Computed values

monoclinic Ta$_3$VO$_8$ (tantalum vanadium oxide) (Cm, #8); r2SCAN+U; density of states at the Fermi level with spin-orbit coupling: 0.11 per eV per atom
tetragonal AuHfN (gold hafnium nitride) (I4/mmm, #139); r²SCAN; density of states at the Fermi level with spin-orbit coupling: 0.20 per eV per atom
monoclinic TlCu$_2$SeS$_2$ (Cc, #9); r²SCAN; density of states at the Fermi level with spin-orbit coupling: 0.47 per eV per atom
monoclinic Ag$_3$SnBr$_2$F$_6$ (C2/m, #12); r²SCAN; density of states at the Fermi level with spin-orbit coupling: 0.40 per eV per atom
tetragonal intermetallic FePd$_{15}$Bi$_4$ (P4/mmm, #123); r²SCAN; density of states at the Fermi level with spin-orbit coupling: 0.57 per eV per atom
Ca2Pt4CuGe3 (P-4m2); r²SCAN; density of states at the Fermi level with spin-orbit coupling: 0.55 per eV per atom
InTe2 (Cmcm); r2SCAN+rVV10; density of states at the Fermi level with spin-orbit coupling: 0.27 per eV per atom
tetragonal intermetallic V$_2$PdPt$_9$ (P4/mmm, #123); r²SCAN; density of states at the Fermi level with spin-orbit coupling: 0.96 per eV per atom